## O solute in Al at 850 K
DFT-r2SCAN results
grain boundary segregation free energy: -0.304 eV
segregation energy at the most favorable site: -0.207 eV
solute-induced volume change ΔV per solute atom: 9.611 Å³

## cubic K2MnVF6 (space group Fm-3m)
r²SCAN+U results
saturation magnetic polarisation Js: 0.16 T

## GaAs(110)/Si(110) interface
r²SCAN+rVV10 results
remark: this method missed its lab check
CBO (GaAs relative to Si): 0.26 eV
experiment: the interface of Si with GaAs: conduction band offset 0.19 eV (GaAs's edge is the higher, (110) face, amorphous Si on GaAs(110), photoemission)

## orthorhombic Zr4GaC2 (space group Cmcm)
DFT-r2SCAN results
ρ × λ (worst axis): 29.9 ×10⁻¹⁶ Ω m²

## hexagonal Y2Pd6P3 (space group P-62m)
DFT-r2SCAN results
bare intraband plasma frequency ħω_p: 3.16 eV
smallest principal value of unscreened ħω_p: 2.92 eV
lowest-energy plasmon: 13.68 eV
localised surface plasmon Q factor (−ε1/ε2) for 633 nm light: 0.03
solar-weighted absorptance of an optically thick sample: 43 %
daylight transmittance of a 10 nm film: 25 %

## ZnSbAsO6 (space group P-31c), (10-12) surface, ending in 2 O over O
DFT-r2SCAN results
occupied surface-state energy relative to the VBM: 0.61 eV
tensile surface stress τ averaged over in-plane directions: -0.2 N/m

## trigonal CsKNaBi (space group P-3m1)
r²SCAN+rVV10 results
ΔE(VB1–VB2): 0.00 eV

## trigonal Ca3Mn2Cu2As4 (space group P-3m1)
r²SCAN + spin-orbit coupling results
magnetocrystalline anisotropy constant: -0.31 MJ/m³
magnetic anisotropy energy (MAE): -0.22 meV per magnetic atom

## ScInTe2 (space group P-3m1), 3 + 3 superlattice
PET-OMat-S (machine-learned potential) results
volume per atom: 31.0 Å^3/atom

## orthorhombic Y2IrAuAl4 (space group Amm2)
DFT-r2SCAN results
Fermi-level DOS including spin-orbit effects: 0.36 per eV per atom

## LaAg2Al2 (space group I4/mmm), +0.75% biaxial strain in the (110) plane
PET-MAD-S 1.6 (machine-learned potential) results
remark: doubtful: it relaxed to a cell whose proportions differ from the given one's by over 8%
lowest Γ-point phonon frequency excluding acoustic modes (imaginary reported as negative): 81.44 cm⁻¹

## tetragonal ScTiSn (space group P4/nmm), 119Sn Mössbauer spectrum
DFT-r2SCAN results
Sn Mössbauer shift δ (w.r.t. CaSnO3 or SnO2): 1.71 mm/s
QS(Sn): 0.05 mm/s
zz component of the Sn electric-field-gradient tensor in its principal axis system: -0.55 ×10²¹ V/m²
Sn quadrupolar asymmetry parameter ηQ: 0.00

## KSc(SeO3)2 (space group Pnma)
DFT-r2SCAN results
mean net atomic charge of K from Bader analysis: 0.88 e
mean net atomic charge of Sc from Bader analysis: 2.18 e
mean net atomic charge of Se from Bader analysis: 2.08 e
mean net atomic charge of O from Bader analysis: -1.20 e

## orthorhombic LiSn2Br6 (space group Pnnm)
r²SCAN+rVV10 results
avg. Bader vol. (Li): 4.0 Å³
avg. Bader vol. (Sn): 20.5 Å³
avg. Bader vol. (Br): 38.1 Å³

## triclinic Hg6As2Br2Cl (space group P-1)
r²SCAN+rVV10 results
bromine 4p occupation number per atom: 5.6
normalized first moment of the occupied Br 4p projected density of states about EF: -3.24 eV
chlorine 3p occupation number per atom: 5.7
normalized first moment of the occupied Cl 3p projected density of states about EF: -2.87 eV

## LaBO3(101)/CaTe(100) interface
r²SCAN+rVV10 with HSE06 band edges results
VBO (LaBO3 relative to CaTe): -3.14 eV
CBO (LaBO3 relative to CaTe): 1.57 eV

## orthorhombic Sc3Te (space group Cmcm), on the lattice of Sc3Se
DFT-PBEsol results
near-Fermi-level density of states (DOS, window half-width ≈ 0.2 eV): 1.016 states/eV per atom

## tetragonal Mn5CoZn4 (space group P4/mmm)
DFT-PBEsol results
lowest Γ-point phonon frequency excluding acoustic modes (imaginary reported as negative): 87.91 cm⁻¹

## monoclinic Cs3NpO2Cl4 (space group C2/c)
r²SCAN+rVV10 shifted to the HSE06 gap results
n (λ = 589 nm, E at 8° to a): 1.63
refractive index n along [010] at λ = 589 nm: 1.65
refractive index at 589 nm nearly normal to the ab plane: 1.67

## orthorhombic CaRuO3 (space group Cmcm)
DFT-HSE06 results
computed Eg (direct): 1.84 eV

## triclinic C8H16CuN8Pt (space group P-1)
r²SCAN+rVV10 results
computed Eg (direct): 2.25 eV
computed band-gap energy (incl. SOC): 1.77 eV

## triclinic RbKSiOSeS (space group P-1)
r²SCAN+rVV10 results
E_hull: 35 meV atom⁻¹
cohesive energy Ec: 4.26 eV atom⁻¹
mass per unit volume: 2.95 g cm⁻³

## monoclinic TiSi2O6 (space group C2/c), (100) surface, outermost layer 2 O, subsurface Si, from the bulk band edges
DFT-r2SCAN results
surface IP: 8.40 eV

## MnPS3 (space group C2/m)
PBE+U results
formation enthalpy: -0.59 eV atom⁻¹

## orthorhombic Sc6IrCu2 (space group Immm)
DFT-r2SCAN results
mean net atomic charge of Ir from Bader analysis: -3.39 e
mean net atomic charge of Cu from Bader analysis: -1.73 e

## orthorhombic Zr6Zn2In (space group Immm)
DFT-r2SCAN results
volume per atom: 21.3 Å^3/atom

## Li5RuO5 (space group C2/m)
DFT-HSE06 results
computed Eg (direct): 2.84 eV

## tetragonal Co4IrGa5 (space group P4/mmm)
DFT-r2SCAN results
interband ε2 at 0.5 eV: 39
interband ε2 at 0.75 eV: 25
interband ε2 at 1 eV: 21
interband ε2 at 1.25 eV: 19
interband ε2 at 1.5 eV: 18
interband ε2 at 2 eV: 16

## tetragonal Li3SrCuN2 (space group I4_1md)
DFT-r2SCAN results
non-SOC r2SCAN band gap: 0.53 eV

## Ag2CrO4 (space group Fd-3m)
DFT-r2SCAN results
highest zero-field quadrupole resonance frequency of the O nuclei: 0.869 MHz

## tetragonal MoGa (space group P4/nmm)
DFT-r2SCAN results
ρ × λ (worst axis): 25.7 ×10⁻¹⁶ Ω m²

## SrV2O6(001)/AlGaAs2(100) [zincblende (110)] interface
r²SCAN+rVV10 with HSE06 band edges results
VBO (SrV2O6 relative to AlGaAs2): -2.76 eV
CBO (SrV2O6 relative to AlGaAs2): -0.30 eV